Computed values

RhSbTe in P213
functional: r2SCAN
calculated band gap: 0.53 eV

Zn2Be3Ge2Si3N10 in Pmc21
functional: HSE06
calculated band gap: 4.45 eV